Crystal & Symmetry & Method & Computed optical absorption onset relative to E$_{g}$ [eV] & Photon energy hν at the 10 per micron onset of direct absorption [eV] & Coefficient of direct absorption for 589 nm light [per μm] & Photovoltaic efficiency limit of a 0.5 μm film from direct optical transitions [%] \\
\hline
Li$_{4}$CaN$_{2}$ & I4$_{1}$/amd, No. 141 & r2SCAN shifted to the HSE06 gap & 0.23 & 2.79 & 0.00 & 11.5 \\